Computed values

| Formula | Symmetry | Theory | Remark | Self-trapping energy of the electron polaron [eV] |
|---|---|---|---|---|
| barium niobium oxide (Ba$_4$Nb$_6$O$_{19}$) | #197 | DFT-r2SCAN | no self-trapped carrier was found | 0.00 |